isoferroplatinum (FePt3)
functional: WC
remark: not the ground state
unit cell volume: 57.81 Å³
number of atoms in the cell: 4

ZrO2 (P4/nbm)
functional: MACE-MPA-0 (machine-learned potential)
unit cell volume (12 atoms): 139.4 Å³
volume per atom: 11.62 Å³

CdCl2-type MnCl2
functional: rVV10
unit cell volume (hexagonal axes, Z = 3): 203.6 Å³

AlCdSbSe (R3m)
functional: DFT (r2SCAN)
unit cell volume (hexagonal axes): 348.1 Å³
number of atoms in the cell: 12
volume per atom: 29.01 Å³

HfSi5Mo2Ru4 (I4/mmm)
functional: PET-OMAD-S (machine-learned potential)
unit cell volume (24 atoms): 321.9 Å³

MgNaN (P4/nmm)
functional: r2SCANh
unit cell volume (Z = 2): 80.40 Å³

NbTiO3 (R3c)
functional: r2SCAN+U
unit cell volume (hexagonal axes): 337.2 Å³
number of formula units Z: 6

WTiCAl (R3m)
functional: PW91
unit cell volume (hexagonal axes, Z = 3): 166.0 Å³
volume per atom: 13.83 Å³

Al3Mn (I4/mmm)
functional: revTPSS
unit cell volume (Z = 2): 110.6 Å³
volume per atom: 13.82 Å³

MgLaRu2Ge2 (P4mm)
functional: DFT (r2SCAN)
unit cell volume: 119.8 Å³
number of atoms in the cell: 6
volume per atom: 19.96 Å³

In2ZnPbO6 (R3)
functional: DFT (r2SCAN)
unit cell volume (hexagonal axes, 30 atoms): 377.1 Å³

AgBaGdTe3 (Cmcm)
functional: DFT-PBE
unit cell volume: 799.2 Å³
number of formula units Z: 4

Nb8LiO10 (I41/amd)
functional: DFT (r2SCAN)
unit cell volume (76 atoms): 940.9 Å³

Bi2CdNa2Rb2 (R-3m)
functional: DFT-PBE
unit cell volume (hexagonal axes): 932.8 Å³
number of atoms in the cell: 21
volume per atom: 44.42 Å³

Ge3Pb5 (Fmm2)
functional: DFT-PBEsol
unit cell volume: 1072 Å³
number of formula units Z: 4

BiScTeO6 (P-31c)
functional: r2SCAN+rVV10
unit cell volume (18 atoms): 240.8 Å³

ordered Mg0.5Zn0.5Si0.5Ge0.5O3 (R3)
functional: rigid-ion Morse (force field)
unit cell volume (hexagonal axes, 30 atoms): 284.3 Å³
volume per atom: 9.478 Å³

AlRh (P63/mmc)
functional: rev-vdW-DF2
unit cell volume (Z = 2): 56.81 Å³

Ni5Co (Cmmm)
functional: DFT (r2SCAN)
unit cell volume: 126.7 Å³
number of atoms in the cell: 12

Ta2SrBaO4N2 (Cmc21)
functional: r2SCAN+rVV10
unit cell volume: 558.8 Å³
number of formula units Z: 4

Au4TiLa2O2 (I4/mmm)
functional: DFT (r2SCAN)
unit cell volume: 323.6 Å³
number of atoms in the cell: 18

Sc3SiN (Pm-3m)
functional: DFT (r2SCAN)
unit cell volume (5 atoms): 81.15 Å³
volume per atom: 16.23 Å³

CoSc6Te2 (P-62m)
functional: r2SCAN+rVV10
unit cell volume (9 atoms): 192.6 Å³
volume per atom: 21.40 Å³

TlAgCs2Cl6 (Fm-3m)
functional: r2SCANh
unit cell volume (Z = 4): 1191 Å³

Zr2Sn (I4/mcm)
functional: HISS
unit cell volume (12 atoms): 271.4 Å³

Ta4ZnGaC2 (P-6m2)
functional: PET-OMAD-S (machine-learned potential)
unit cell volume: 111.8 Å³
number of atoms in the cell: 8
volume per atom: 13.97 Å³

CsHoZnTe3 (Cmcm)
functional: BLYP
unit cell volume (Z = 4): 974.6 Å³
volume per atom: 40.61 Å³

Li2CsSb (Amm2)
functional: DFT (r2SCAN)
unit cell volume (Z = 2): 264.3 Å³

Sn8AuAg (C222)
functional: MACE-MPA-0 (machine-learned potential)
unit cell volume (20 atoms): 526.4 Å³

Ti2ZrPb3O9 (P4/mmm)
functional: DFT-PBEsol
unit cell volume (15 atoms): 192.0 Å³

2H-CuScO2
functional: DFT (LDA)
unit cell volume: 97.66 Å³
number of atoms in the cell: 8

KNaTaNbO6 (F-43m)
functional: revTPSS
unit cell volume: 508.0 Å³
number of atoms in the cell: 40